Simulation summary

DFT (PBEsol) gives monoclinic Mg2ZnN2 (C2/m) (remark: without LO-TO splitting) a top zone-centre optical mode of 667 cm^-1.
DFT (PBEsol) gives orthorhombic CaPtAl (Pbcm) (remark: without LO-TO splitting) a top zone-centre optical mode of 368 cm^-1.